Computed values

[HSE06+D3(BJ)] S (P42/mnm) (remark: doubtful: differences from other cells or methods may come from unequal k-meshes, smearings or other settings): unit-cell volume (4 atoms) = 84.90 Å³, volume per atom = 21.22 Å³
[GGA-PBEsol] ZrPt (Cmcm): unit cell volume (Z = 4) = 149.5 Å³